crystal	symmetry	case	lab value	theory	remark	result
Al4S7Zn	No. 5	temperature: 300	-	Boltzmann equation in PET-MAD, on a structure that the potential relaxed and DFT didn't	-	κ_C/(κ_P + κ_C) at room temperature (phonon BTE, ML potential) 1.14 %; fraction of the scattering of heat-carrying phonons arising from four-phonon (4ph) processes at room temperature in a Boltzmann transport calculation with a machine learning interatomic potential (MLIP) 5.0 %; κ-weighted median phonon MFP (MLIP, BTE, 300 K) 135.3 nm; lattice thermal conductivity along the a axis at room temperature from the Boltzmann transport equation with a machine learning interatomic potential 11.84 W/m-K; lattice contribution to the thermal conductivity along b at room temperature (Boltzmann transport, ML interatomic potential) 9.58 W/m-K; c-axis phonon thermal conductivity κ_ph at room temperature (Boltzmann transport equation, MLFF) 10.60 W/m-K
AsFrS3	No. 71	-	-	r2SCAN+rVV10	-	average Bader volume per Fr atom 40.7 Å³; average Bader volume per As atom 14.9 Å³; average Bader volume per S atom 33.9 Å³
AsSb3Zr5	No. 193	indium substitutional on antimony (In_{Sb}), 1 out of 12	-	DFT (PBEsol)	-	electronic DOS in a window of about ±0.4 eV centered on the Fermi energy 0.522 states/eV per atom
PtSSn	No. 29	absolute temperature 600 K	-	r2SCAN meta-GGA	-	κ_ph ∥ a 6.1 W/m-K; lattice thermal conductivity along the b axis 5.3 W/m-K; c-axis phonon thermal conductivity k_ph 7.0 W/m-K
NpP2O7	Pa-3	neutral O vacancy, site 4b at 0.5 0.5 0.5, O-rich	-	r2SCAN meta-GGA	Another defect let the crystal relax to a form that is 5 meV per atom lower, so the crystal is unstable at 0 K, and these numbers are for the undistorted form	E_form 4.0 eV
AgBaO2	No. 123	-	-	r2SCAN meta-GGA	-	electric field gradient V_zz at Ag 11.5 ×10²¹ V/m²; EFG asymmetry parameter η at the Ag site 0.00; electric field gradient V_zz at Ba -7.88 ×10²¹ V/m²; EFG asymmetry parameter η at the Ba site 0.00; magnitude of e²qQ/h at the Ba site 44.9 MHz; highest zero-field quadrupole resonance frequency of the Ba nuclei 22.5 MHz
K2CdFeCl6	P-1	-	-	r2SCAN+U+rVV10	-	magnetic moment per atom 0.0 μ_B/atom
KHTeO3	P-1	-	-	r2SCAN meta-GGA	-	formation energy -1.4 eV atom⁻¹
CoIrSc2	No. 225	-	-	r2SCAN meta-GGA	-	incompressibility 139 GPa
zincblende cadmium selenide	-	-	CdSe (P63mc): bulk modulus 53 GPa	BLYP	-	incompressibility 38 GPa
C5H9ErN2O8	No. 20	-	-	r2SCAN+rVV10	-	11 component of the elastic stiffness tensor in Voigt notation 75.8 GPa; 12 component of the elastic stiffness tensor in Voigt notation 36.2 GPa; 13 component of the elastic stiffness tensor in Voigt notation 31.8 GPa; 22 component of the elastic stiffness tensor in Voigt notation 95.9 GPa; 23 component of the elastic stiffness tensor in Voigt notation 50.7 GPa; 33 component of the elastic stiffness tensor in Voigt notation 49.7 GPa
IrPt5	No. 65	-	-	r2SCAN meta-GGA	-	density of states at the Fermi energy 1.62 per eV per atom
Si0.84Sr0.16OxNy glass (N/(N+O) = 0.74)	-	-	-	r2SCAN+rVV10	a learned potential made the glass	mass density ρ_m 3.18 g/cm3
Ag4Zn	No. 71	-	-	r2SCAN meta-GGA	-	number of electrons in occupied 4d states per Ag atom 9.9; centroid of the occupied Ag 4d PDOS (E_F = 0) -4.93 eV; number of electrons in occupied 3d states per Zn atom 10; centroid of the occupied Zn 3d PDOS (E_F = 0) -7.73 eV
BaF5Ga	No. 19	hydrogen interstitial (H_{i})	-	r2SCAN with HSE06 band edges	-	(+1/−1) transition level above the valence band 6.11 eV; (+1/−1) transition level below the conduction band 2.43 eV
PTe5Y5	No. 12	-	-	r2SCAN+rVV10	-	lightness in the CIE L*a*b* color space 56; CIELAB a* -1; CIE 1976 b* coordinate -9; chroma in the CIE L*a*b* colour space 9